Computed values

Task: estimate the r2SCAN+U result for Ba8Mn8O23 in Amm2.
Answer: nearest-neighbour Mn–O distance 1.85 Å and nearest-neighbour Ba–O distance 2.71 Å